* NiSr4Sb3O12 (Im-3m): hybrid DFT (HSE06) maximum absolute site-projected moment within Ni spheres 1.71 μ_B
* OsYSrO6 (P-31c): hybrid DFT (HSE06) maximum absolute site-projected moment within Os spheres 0.44 μ_B
* PbFeGe3O7(OH)2·H2O (P2_1/m): hybrid DFT (HSE06) maximum absolute site-projected moment within Fe spheres 3.46 μ_B
* MnPmCsBr6 (P312): hybrid DFT (HSE06) (remark: 4f moments left out) maximum absolute site-projected moment within Mn spheres 4.58 μ_B
* CuNiPt2O6 (Cmmm): hybrid DFT (HSE06) maximum absolute site-projected moment within Cu spheres 0.78 μ_B, maximum absolute site-projected moment within O spheres 0.11 μ_B
* CePmCl5 (P21/m): hybrid DFT (HSE06) (remark: 4f moments left out) maximum absolute site-projected moment within Ce spheres 1.14 μ_B, maximum absolute site-projected moment within Pm spheres 0.16 μ_B
* Zr3(AsO4)4(O2)2 (P-1): hybrid DFT (HSE06) maximum absolute site-projected moment within O spheres 0.64 μ_B
* TiPaI6 (P-31m): hybrid DFT (HSE06) maximum absolute site-projected moment within Ti spheres 1.57 μ_B, maximum absolute site-projected moment within Pa spheres 1.07 μ_B
* VMgCs2Cl6 (P-3m1): hybrid DFT (HSE06) maximum absolute site-projected moment within V spheres 2.48 μ_B
* MnAgCsCl6 (P312): hybrid DFT (HSE06) maximum absolute site-projected moment within Mn spheres 4.36 μ_B, maximum absolute site-projected moment within Ag spheres 0.57 μ_B, maximum absolute site-projected moment within Cl spheres 0.16 μ_B
* TiPaCl6 (C2/m): hybrid DFT (HSE06) maximum absolute site-projected moment within Ti spheres 1.50 μ_B, maximum absolute site-projected moment within Pa spheres 0.96 μ_B
* CuSbF7 (Imma): hybrid DFT (HSE06) maximum absolute site-projected moment within Cu spheres 0.82 μ_B
* VO2 (P-1): hybrid DFT (HSE06) maximum absolute site-projected moment within V spheres 0.79 μ_B
* WFrF6 (C2/c): hybrid DFT (HSE06) maximum absolute site-projected moment within W spheres 0.44 μ_B
* CrCuLiF6 (C2/c): hybrid DFT (HSE06) maximum absolute site-projected moment within Cr spheres 2.39 μ_B, maximum absolute site-projected moment within Cu spheres 0.84 μ_B
* NiY2Si2 (C2/m): hybrid DFT (HSE06) maximum absolute site-projected moment within Y spheres 0.16 μ_B